Simulation summary

ScMoO4F (#12) by DFT (r2SCAN) -> S_vib at 50 K 16.1 J/(mol K), S_vib at 100 K 46.9 J/(mol K), S_vib at 200 K 107.1 J/(mol K), S_vib at 298 K 155.4 J/(mol K), S_vib at 600 K 258.3 J/(mol K), S_vib at 1000 K 342.3 J/(mol K)
KBiGeS4 (#14) by r²SCAN+rVV10 -> S_vib at 50 K 38.5 J/(mol K), S_vib at 100 K 96.6 J/(mol K), S_vib at 200 K 185.5 J/(mol K), S_vib at 298 K 247.1 J/(mol K), S_vib at 600 K 364.0 J/(mol K), S_vib at 1000 K 451.5 J/(mol K)
NiIrTeO6 (#163) by r²SCAN+U -> S_vib at 50 K 9.0 J/(mol K), S_vib at 100 K 36.9 J/(mol K), S_vib at 200 K 101.7 J/(mol K), S_vib at 298 K 161.1 J/(mol K), S_vib at 600 K 294.3 J/(mol K), S_vib at 1000 K 403.2 J/(mol K)
Cu2MnAlSe4 (#82) by DFT (r2SCAN) -> S_vib at 50 K 39.2 J/(mol K), S_vib at 100 K 105.6 J/(mol K), S_vib at 200 K 211.2 J/(mol K), S_vib at 298 K 284.0 J/(mol K), S_vib at 600 K 418.4 J/(mol K), S_vib at 1000 K 519.2 J/(mol K)
Ca2CrO4Cl (#57) by r²SCAN+U -> S_vib at 50 K 11.2 J/(mol K), S_vib at 100 K 46.4 J/(mol K), S_vib at 200 K 120.8 J/(mol K), S_vib at 298 K 179.2 J/(mol K), S_vib at 600 K 300.8 J/(mol K), S_vib at 1000 K 397.6 J/(mol K)
CdSnF6 (#148) by DFT (r2SCAN) -> S_vib at 50 K 28.0 J/(mol K), S_vib at 100 K 75.2 J/(mol K), S_vib at 200 K 158.4 J/(mol K), S_vib at 298 K 221.6 J/(mol K), S_vib at 600 K 348.8 J/(mol K), S_vib at 1000 K 447.2 J/(mol K)
Al4B6O15 (#146) by DFT (r2SCAN) -> S_vib at 50 K 5 J/(mol K), S_vib at 100 K 35 J/(mol K), S_vib at 200 K 138 J/(mol K), S_vib at 298 K 250 J/(mol K), S_vib at 600 K 545 J/(mol K), S_vib at 1000 K 822 J/(mol K)
CdSn2F6·6H2O (#2) by r²SCAN+rVV10 -> S_vib at 50 K 78 J/(mol K), S_vib at 100 K 186 J/(mol K), S_vib at 200 K 370 J/(mol K), S_vib at 298 K 513 J/(mol K), S_vib at 600 K 826 J/(mol K), S_vib at 1000 K 1096 J/(mol K)
Al2GeSe (#122) by DFT (r2SCAN) -> S_vib at 50 K 11.2 J/(mol K), S_vib at 100 K 36.8 J/(mol K), S_vib at 200 K 82.4 J/(mol K), S_vib at 298 K 116.4 J/(mol K), S_vib at 600 K 182.0 J/(mol K), S_vib at 1000 K 232.0 J/(mol K)
Ge3SeS2 (P21/m) by r²SCAN+rVV10 -> S_vib at 50 K 34.2 J/(mol K), S_vib at 100 K 86.4 J/(mol K), S_vib at 200 K 168.0 J/(mol K), S_vib at 298 K 222.6 J/(mol K), S_vib at 600 K 324.0 J/(mol K), S_vib at 1000 K 399.6 J/(mol K)
CuInCr4S8 (F-43m) by DFT (r2SCAN) -> S_vib at 50 K 22 J/(mol K), S_vib at 100 K 90 J/(mol K), S_vib at 200 K 237 J/(mol K), S_vib at 298 K 351 J/(mol K), S_vib at 600 K 580 J/(mol K), S_vib at 1000 K 755 J/(mol K)
Er3CrS6 (#58) by DFT (r2SCAN) -> S_vib at 50 K 26 J/(mol K), S_vib at 100 K 87 J/(mol K), S_vib at 200 K 205 J/(mol K), S_vib at 298 K 292 J/(mol K), S_vib at 600 K 457 J/(mol K), S_vib at 1000 K 583 J/(mol K)